DFT results

| Formula | Symmetry | Case | Functional | Remark | Result |
|---|---|---|---|---|---|
| Cu3Au(111) (Pm-3m)/MnPS3(001) (C2/m) | - | - | r²SCAN+rVV10 | this method failed a lab check: work of separation | ideal work of separation (W_sep) 0.59 J/m2 |
| TlAgPuS3 | Cmcm | - | DFT-r2SCAN | - | absolute value of the spin moment μ_S at the Pu site (SOC included) 3.90 Bohr magnetons; total m_s (with SOC) 3.86 μB per formula unit |
| Sc2Cu3Ag | P4mm, #99 | - | DFT-r2SCAN | - | unscreened plasma energy of the conduction electrons 4.22 eV; lowest bare plasma energy over all polarisations 3.52 eV; lowest plasmon energy ħω_pl 11.90 eV; solar absorptance of an opaque sample 49 %; VLT (10 nm film) 26 %; spectral width of the hyperbolic regime 0.00 eV |
| Ta4FeRu3 | I4/mmm | - | DFT-r2SCAN | - | resistivity–mean free path product along the worst axis 17.4 ×10⁻¹⁶ Ω m²; transport spin polarization P_t 11 % |
| LiUN2 | I41/amd | (001) surface, ending in N over LiU | DFT-r2SCAN | - | tensile surface stress τ averaged over in-plane directions 2.2 N/m |
| Y8Te4SeS3 | R-3m | - | r²SCAN+rVV10 | - | absorption cross section per unit volume of a small sphere in water from 400 to 700 nm 28 μm²/μm³; absorption cross section per unit volume of a small sphere in water from 700 to 1350 nm 8.8 μm²/μm³ |
| cristobalite-type BPO4 | - | vacancy on the oxygen sublattice (V_O) | r²SCAN with HSE06 band edges | further charges may be stable | zero-phonon energy for electron capture at a centre of charge +1 6.69 eV; structural relaxation energy after a defect of charge +1 captures an electron 2.64 eV; average phonon energy for electron capture in charge state +1 84 meV; lower bound on the Huang–Rhys factor S for electron capture in charge state +1 31.4; configuration-coordinate crossing-point barrier for electron capture by the +1 charge state 1.55 eV; emission peak energy for radiative electron capture in charge state +1 4.05 eV |
| BaOs2F12 | P-1, #2 | - | DFT-HSE06 | - | calculated energy band gap of an isolated layer 3.76 eV |
| CaIr2Zn4 | I4/mmm, #139 | (101)-oriented surface, t_film = 12.3 Å | DFT (LDA) | - | calculated band-gap energy 0.00 eV |
| PdPt3Ag2Ga2 | I4mm | - | r²SCAN+SOC | - | DOS near E_F (about ±0.4 eV) 0.252 states/eV per atom; E_mix (ref. Pt2AgGa and Pd2AgGa, both P4/mmm) -4.734 meV/atom |
| TeS2 | P-3m1, #164 | - | r²SCAN+D4 | - | compression modulus 30 GPa |
| Cd2Sn2Sb3P | C2 | (001) surface, ending in Sb over Cd | r²SCAN+rVV10 | - | E_vac − E_F 4.41 eV |
| SnHg3S4 | P-43m | - | DFT-HSE06 | - | crystallographic density D_x 6.334 g/cm³; ⟨d_NN⟩ 2.605 Å; a 6.060 Å; mean distance d_avg of the 4 nearest atoms from the Sn site 2.754 Å |
| I41md NbAs(001) on P-62m Pd2Ge(10-10) | - | - | r²SCAN+rVV10 | - | closest atomic contact across the interface 2.63 Å |
| ordered Cd0.5Zn0.5Se | P3m1, #156 | - | r²SCAN+rVV10 | - | electric field gradient (EFG) V_zz at cadmium nuclei -0.88 ×10²¹ V/m²; η_Q(Cd) 0.00; electric field gradient (EFG) V_zz at zinc nuclei -0.56 ×10²¹ V/m²; η_Q(Zn) 0.00; modulus of the zinc nuclear quadrupole coupling e²Qq/h 1.66 MHz; highest NQR transition frequency for Zn 0.497 MHz |
| SrCuAs(10-12) (P63/mmc) with a MnSb(10-10) (P63/mmc) overlayer | - | - | r²SCAN+rVV10 with HSE06 band edges | this method failed a lab check: a barrier's change between two metals on one substrate | Schottky barrier to the conduction band 0.56 eV; Schottky barrier to the valence band -0.04 eV |